{"compound": "Y6CTe3S2", "space_group": "C2/m", "method": "r2SCAN meta-GGA", "enthalpy of formation [eV/atom]": -1.68}
{"compound": "CrCoMg₁₄O₁₆", "space_group": "P4/mmm", "method": "r2SCAN+U", "density of states at the Fermi level [per eV per atom]": 0.045}
{"compound": "Fe3Co3Ga2", "space_group": "Pmmm", "method": "r2SCAN meta-GGA", "volume [Å³ per atom]": 11.7}
{"compound": "Zn₂Zr₄O", "space_group": "C2/m", "method": "r2SCAN meta-GGA", "compression modulus [GPa]": 131}
{"compound": "Ag₂K₃F₇", "space_group": "Ccce", "method": "r2SCAN meta-GGA", "mean atoms-in-molecules (AIM) charge on K [e]": 0.91, "mean atoms-in-molecules (AIM) charge on Ag [e]": 1.20, "mean atoms-in-molecules (AIM) charge on F [e]": -0.73}
{"compound": "K3SiTe3", "space_group": "C2/m", "method": "HSE06 hybrid DFT", "calculated smallest direct band-gap energy E_g,dir [eV]": 2.88}
{"compound": "InPt₅Ge", "space_group": "P4/mmm", "system": "-1.5% biaxial strain parallel to (001)", "method": "MACE-MPA-0 (machine-learned potential)", "volume [Å³ per atom]": 16.5}
{"compound": "PtCo₄Fe₃", "space_group": "I4/mmm", "system": "neutral Fe_Pt center, 32-atom supercell", "method": "r2SCAN meta-GGA", "near-Fermi-level density of states (DOS, window half-width ≈ 0.4 eV) [states/eV per atom]": 0.503, "spin polarisation near the Fermi level [%]": -49.70, "net μ_spin per cell [μB]": 68.27, "maximum site-projected spin moment [μB]": 3.152}
{"compound": "HInO2", "space_group": "P213", "system": "Cd substituting for In, 1 in 8", "measured": "undoped HInO2 (phase not stated): band gap 3.7 eV", "method": "HISS", "calculated largest gap near E_F [eV]": 3.583, "calculated HOMO-LUMO energy gap ΔE_HL [eV]": 0.000, "net μ_spin per cell [μB]": 1, "maximum site-projected spin moment [μB]": 0.195}
{"compound": "ordered In₀.₅Ga₀.₅AlS₃", "space_group": "C2/c", "method": "r2SCAN meta-GGA", "Pugh's ratio B/G": 1.77, "longitudinal elastic wave velocity (v_l) [km s⁻¹]": 3.91, "transverse elastic wave velocity v_t [km s⁻¹]": 2.22, "mean sound velocity v_m [km s⁻¹]": 2.47, "Θ_D [K]": 258, "κ_min [W/mK]": 0.57}
{"compound": "FeRe₂MnB₄", "space_group": "Pm", "method": "DFT (PBEsol)", "near-Fermi-level density of states (DOS, window half-width ≈ 0.4 eV) [states/eV per atom]": 0.648, "spin polarisation near the Fermi level [%]": -24.00, "G_Hill [GPa]": 146.7, "aggregate Young's modulus Y (VRH) [GPa]": 383.1, "max. Γ phonon freq. (computed cell) [cm⁻¹]": 793.4, "maximum site-projected spin moment [μB]": 1.569}
{"compound": "Li₂SO₄·H₂O", "space_group": "P2₁", "measured": "formation enthalpy -411.57 kcal/mol for Li2SO4(H2O) (298 K)", "method": "vdW-DF2", "enthalpy of formation [eV/atom]": -1.69}
{"compound": "CmTeF", "space_group": "P4/nmm", "method": "r2SCAN shifted to the HSE06 gap", "refractive index at 589 nm (E ⊥ c)": 3.52, "refractive index n_c at 589 nm": 3.21}
{"compound": "Sc2CuAs", "space_group": "P21/m", "method": "r2SCAN meta-GGA", "real part ε_1 of the complex permittivity for 633 nm light": 2.6, "dielectric loss factor ε″ at 633 nm wavelength": 11}
{"compound": "AlIn₅Sr", "space_group": "P4/mmm", "method": "r2SCAN meta-GGA", "compression modulus [GPa]": 42}
{"compound": "SnTi₃O₈", "space_group": "Immm", "method": "r2SCAN shifted to the HSE06 gap", "refractive index in the long-wavelength limit": 2.31, "high-frequency dielectric constant ε_∞": 5.32, "589 nm refractive index": 2.40, "long-wavelength Δn": 0.195, "birefringence Δn at 589 nm": 0.211, "Abbe number V_d": 18}